Calculated properties

cubic Mn2PdTe4 (Fd-3m, no. 227)
functional: r²SCAN+rVV10
states at Fermi level with spin-orbit coupling: 0.42 per eV per atom

Sr3Au4In2 (C2/m)
functional: r2SCAN meta-GGA
states at Fermi level with spin-orbit coupling: 0.55 per eV per atom

rhombohedral Sc4Pt3 (R-3m, no. 166)
functional: r2SCAN meta-GGA
states at Fermi level with spin-orbit coupling: 0.47 per eV per atom
cohesive energy with spin-orbit coupling: 5.69 eV/atom

orthorhombic TiWB2 (Pmc21, no. 26)
functional: r2SCAN meta-GGA
states at Fermi level with spin-orbit coupling: 0.16 per eV per atom
cohesive energy with spin-orbit coupling: 6.96 eV/atom

orthorhombic V12CoSn3 (Pmmm, no. 47)
functional: r2SCAN meta-GGA
states at Fermi level with spin-orbit coupling: 1.02 per eV per atom

tetragonal Nb9Pt4Ge (I4/mcm, no. 140)
functional: r2SCAN meta-GGA
states at Fermi level with spin-orbit coupling: 0.77 per eV per atom

Sc4Ga3Sn (Imm2)
functional: r2SCAN meta-GGA
states at Fermi level with spin-orbit coupling: 0.76 per eV per atom

monoclinic Pd8Te2Se (C2/m, no. 12)
functional: r2SCAN meta-GGA
states at Fermi level with spin-orbit coupling: 0.44 per eV per atom

Na2U2VS6 (C2/m)
functional: r2SCAN meta-GGA
states at Fermi level with spin-orbit coupling: 0.21 per eV per atom

BaPt3GaSi (Cmcm)
functional: r2SCAN meta-GGA
states at Fermi level with spin-orbit coupling: 0.31 per eV per atom

monoclinic Cu2Au8Ga (C2/m, no. 12)
functional: r2SCAN meta-GGA
states at Fermi level with spin-orbit coupling: 0.27 per eV per atom

hexagonal K2HgZnAs2 (P-6m2, no. 187)
functional: r²SCAN+rVV10
states at Fermi level with spin-orbit coupling: 0.015 per eV per atom

monoclinic AmSe2Cl2 (C2/m, no. 12)
functional: r²SCAN+rVV10
states at Fermi level with spin-orbit coupling: 0.60 per eV per atom

CoIr3 (Pmmm)
functional: r2SCAN meta-GGA
states at Fermi level with spin-orbit coupling: 0.86 per eV per atom
cohesive energy with spin-orbit coupling: 5.93 eV/atom

Ru5Pt (Amm2)
functional: r2SCAN meta-GGA
states at Fermi level with spin-orbit coupling: 0.75 per eV per atom
cohesive energy with spin-orbit coupling: 5.94 eV/atom

orthorhombic Mg6Pd5Sb (Immm, no. 71)
functional: r2SCAN meta-GGA
states at Fermi level with spin-orbit coupling: 0.29 per eV per atom